* Rb4HCl2Br (P2/m), -0.5% uniaxial strain along [100]: G0W0+BSE lowest direct exciton binding energy 1.419 eV, first bright exciton energy E<sub>X</sub> 5.138 eV, RI at 589 nm (incl. excitons) 1.625
* Ta3NbGa2C2 (P3m1): DFT-r2SCAN 450 nm reflectance 48 %, 550 nm reflectance 46 %, 633 nm reflectance 47 %, 650 nm reflectance 48 %
* triclinic IrTaNbO<sub>7</sub> (#1): r2SCAN+rVV10 maximum atomic magnetic moment μ<sub>max</sub> 0.38 μB, spontaneous magnetization 0.00 T, lowest energy among non-FM spin configurations, referenced to FM -21 meV per magnetic atom
* orthorhombic TaAl<sub>3</sub> (#59): DFT-r2SCAN Ta 5d projected DOS at the Fermi level (states/eV per Ta atom) 0.13, Al 3p projected DOS at the Fermi level (states/eV per Al atom) 0.013
* rhombohedral KIBr<sub>2</sub> (#166), Te atom occupying a Br lattice site, 1 out of 14: DFT-PBEsol total magnetization of the cell 1 μB, maximum local spin moment 0.357 μB
* orthorhombic Sc<sub>2</sub>SiP (#63): DFT-r2SCAN 450 nm reflectance 44 %, 550 nm reflectance 45 %, 633 nm reflectance 41 %, 650 nm reflectance 41 %
* non-crystalline Y<sub>2</sub>O<sub>3</sub>, Hf atom occupying an Y site, average over sites: DFT-r2SCAN (remark: the same calculation in HSE06 failed its lab check; a learned potential made the glass) ε(0/+) − E<sub>v</sub> 3.78 eV, ε(-/0) − E<sub>v</sub> 3.90 eV, ε(-/+) − E<sub>v</sub> 3.84 eV
* tetragonal GdVO<sub>4</sub> (#125): DFT-r2SCAN T<sub>CW</sub> -3.9 K
* tetragonal Li<sub>2</sub>Ni<sub>3</sub>Al<sub>2</sub> (#139): DFT-r2SCAN volume per atom 13 Å³ per atom
* tetragonal LaTa<sub>2</sub>Ru<sub>3</sub> (#123): DFT-r2SCAN 450 nm reflectance 54 %, 550 nm reflectance 55 %, 633 nm reflectance 57 %, 650 nm reflectance 57 %
* rhombohedral Ta<sub>2</sub>VFe<sub>3</sub> (#166), Mn atom occupying a vanadium lattice site, 1 out of 4: SOGGA near-Fermi-level density of states (DOS, window half-width ≈ 0.4 eV) 1.258 states/eV per atom, spin polarization P close to the Fermi level -10.18 %, total magnetization of the cell 16.13 μB, maximum local spin moment 1.544 μB
* amorphous Co0.64B0.15Fe0.12Zr0.09: DFT-r2SCAN (remark: a learned potential made the glass) mass density (ρ) 8.06 g cm⁻³
* orthorhombic La<sub>5</sub>NiIn<sub>2</sub> (#55): DFT-r2SCAN occupation n_5d per La atom 2.2, occupied La 5d band centre relative to E<sub>F</sub> -1.33 eV, occupation n_4f per La atom 0.1, occupied La 4f band centre relative to E<sub>F</sub> -1.05 eV, occupation n_3d per Ni atom 8.8, occupied Ni 3d band centre relative to E<sub>F</sub> -2.21 eV
* rhombohedral Rb<sub>4</sub>SnP<sub>2</sub> (#166): SevenNet-0 (machine-learned potential) VRH shear modulus G 4.62 GPa, VRH Young's modulus 12.32 GPa, elastic modulus C<sub>11</sub> 18.78 GPa, elastic modulus C<sub>12</sub> 7.36 GPa, elastic modulus C<sub>13</sub> 7.78 GPa, elastic modulus C<sub>33</sub> 28.94 GPa
* monoclinic AgTi<sub>2</sub>S<sub>4</sub> (#12): DFT-r2SCAN worst-axis resistivity scaling figure of merit ρ<sub>0</sub> × λ 67.6 ×10⁻¹⁶ Ω m², degree of transport spin polarisation 33 %
* Ba2CuAuO4 (P4/mmm): mBEEF near-Fermi-level density of states (DOS, window half-width ≈ 0.2 eV) 0.735 states/eV per atom, spin polarization P close to the Fermi level 1.25 %, maximum local spin moment 0.244 μB
* monoclinic CdZn<sub>2</sub>Te<sub>3</sub> (#9): r2SCAN+rVV10 shifted to the HSE06 gap refractive index extrapolated to infinite wavelength 2.72, optical permittivity ε<sub>opt</sub> 7.40, refractive index n (λ = 589 nm) 3.09, long-wavelength birefringence 0.011, Δn(589 nm) 0.018, optical absorption edge at 1 μm⁻¹ (direct transitions only) 2.05 eV
* monoclinic CaSn<sub>3</sub>S<sub>4</sub> (#6): r2SCAN+rVV10 and r2SCAN (remark: signs depend on the cell's orientation) piezoelectric strain constant d11 -23.7 pC/N, piezoelectric strain constant d12 11.3 pC/N, piezoelectric strain constant d13 7.4 pC/N, piezoelectric strain constant d15 -58.1 pC/N, piezoelectric strain constant d24 -62.7 pC/N, piezoelectric strain constant d26 -6.6 pC/N
* orthorhombic WMo<sub>2</sub>Cr (#44): r2SCAN+rVV10 volume per atom 15 Å³ per atom
* monoclinic Sr<sub>2</sub>Pd<sub>2</sub>Sb (#15): r2SCAN+rVV10 g(E<sub>F</sub>) 0.40 per eV per atom
* orthorhombic ScVO<sub>4</sub> (#63), p-type carriers: HSE06 with spin–orbit coupling S (600 K, doping 1e+18 cm⁻³) 779 μV K⁻¹, S (600 K, doping 1e+19 cm⁻³) 581 μV K⁻¹, S (600 K, doping 1e+20 cm⁻³) 383 μV K⁻¹, S (600 K, doping 1e+21 cm⁻³) 185 μV K⁻¹
* A-site-ordered perovskite YbCu<sub>3</sub>Mn<sub>4</sub>O<sub>12</sub>: r2SCAN+U g(E<sub>F</sub>) 0.31 per eV per atom
* rhombohedral Mn<sub>2</sub>Pd<sub>3</sub>CuIn<sub>2</sub> (#160): DFT-r2SCAN magnetic moment 1.1 μ_B/atom
* Er2GaTe (C2/m): DFT-r2SCAN E<sub>f</sub> -0.9 eV atom⁻¹